Calculated properties

* silicon (111) surface strained by −3% with CH₃ groups on two thirds of its sites and bromine on the rest: LDA (remark: counted from the hydrogen-terminated face) added surface stress -0.113 N/m